First-principles data

1. CaAg10Al2 (Fmmm): r²SCAN energy above hull 21 meV/atom, cohesive energy 3.03 eV/atom, states at Fermi level 0.28 per eV per atom, unenhanced Sommerfeld coefficient 8.6 mJ/(mol K²), density 8.15 g/cm³
2. V3Ru4Zn intermetallic (Pmmm): r²SCAN energy above hull 45 meV/atom, cohesive energy 5.41 eV/atom, states at Fermi level 0.61 per eV per atom, unenhanced Sommerfeld coefficient 11.60 mJ/(mol K²), density 9.70 g/cm³
3. silver indium sulfide (Ag2InS3) (Fdd2): r²SCAN energy above hull 76 meV/atom, cohesive energy 3.18 eV/atom, states at Fermi level 0.48 per eV per atom, unenhanced Sommerfeld coefficient 6.78 mJ/(mol K²), density 4.94 g/cm³
4. ScMgAu2Zn2 intermetallic (P-3m1): r²SCAN energy above hull 5 meV/atom, cohesive energy 3.14 eV/atom, states at Fermi level 0.46 per eV per atom, unenhanced Sommerfeld coefficient 6.48 mJ/(mol K²), density 9.39 g/cm³, formation energy with spin-orbit coupling -0.572 eV/atom
5. Ca2Ni2Ga3 intermetallic (C2/m): r²SCAN energy above hull 33 meV/atom, cohesive energy 3.64 eV/atom, states at Fermi level 0.37 per eV per atom, unenhanced Sommerfeld coefficient 6.09 mJ/(mol K²), density 5.30 g/cm³
6. NbNiRhGa (I-4m2): r²SCAN energy above hull 56 meV/atom, cohesive energy 5.33 eV/atom, states at Fermi level 0.16 per eV per atom, unenhanced Sommerfeld coefficient 1.52 mJ/(mol K²), density 9.58 g/cm³
7. Sr2AgAu3 intermetallic (Cm): r²SCAN energy above hull 0.0 meV/atom, cohesive energy 3.47 eV/atom, states at Fermi level 0.28 per eV per atom, unenhanced Sommerfeld coefficient 4.02 mJ/(mol K²), density 9.75 g/cm³, formation energy with spin-orbit coupling -0.678 eV/atom
8. La2BeSiN (P2_1/m): r²SCAN energy above hull 0.0 meV/atom, cohesive energy 5.25 eV/atom, states at Fermi level 0.54 per eV per atom, unenhanced Sommerfeld coefficient 6.30 mJ/(mol K²), density 5.37 g/cm³
9. scandium cobalt phosphide (ScCo3P2) (C2/m): r²SCAN energy above hull 22 meV/atom, cohesive energy 5.02 eV/atom, states at Fermi level 0.34 per eV per atom, unenhanced Sommerfeld coefficient 4.80 mJ/(mol K²), density 6.52 g/cm³
10. MnTi4Te8 (R-3m): r2SCAN+rVV10 energy above hull 44 meV/atom, cohesive energy 4.09 eV/atom, states at Fermi level 0.52 per eV per atom, unenhanced Sommerfeld coefficient 15.9 mJ/(mol K²), density 5.99 g/cm³, formation energy with spin-orbit coupling -0.761 eV/atom
11. V13Mo3 (Amm2): r²SCAN energy above hull 19 meV/atom, cohesive energy 4.90 eV/atom, states at Fermi level 1.35 per eV per atom, unenhanced Sommerfeld coefficient 50.9 mJ/(mol K²), density 7.22 g/cm³
12. La6Bi3Sb2Se (C2/m): r2SCAN+rVV10 energy above hull 7 meV/atom, cohesive energy 4.98 eV/atom, states at Fermi level 0.23 per eV per atom, unenhanced Sommerfeld coefficient 6.6 mJ/(mol K²), density 7.16 g/cm³, formation energy with spin-orbit coupling -1.532 eV/atom
13. La8AgIn2 intermetallic (Immm): r²SCAN energy above hull 57 meV/atom, cohesive energy 3.83 eV/atom, states at Fermi level 1.07 per eV per atom, unenhanced Sommerfeld coefficient 27.8 mJ/(mol K²), density 6.76 g/cm³
14. Zn2GeAs3 (Cc): r²SCAN energy above hull 60 meV/atom, cohesive energy 2.74 eV/atom, states at Fermi level 0.36 per eV per atom, unenhanced Sommerfeld coefficient 5.04 mJ/(mol K²), density 5.31 g/cm³
15. Sr2Rh2ZnGa intermetallic (Ibam): r²SCAN energy above hull 89 meV/atom, cohesive energy 3.60 eV/atom, states at Fermi level 0.35 per eV per atom, unenhanced Sommerfeld coefficient 4.98 mJ/(mol K²), density 6.29 g/cm³
16. Cu2Au3Zn2 (C2/m): r²SCAN energy above hull 58 meV/atom, cohesive energy 3.10 eV/atom, states at Fermi level 0.25 per eV per atom, unenhanced Sommerfeld coefficient 4.06 mJ/(mol K²), density 13.28 g/cm³, formation energy with spin-orbit coupling -0.106 eV/atom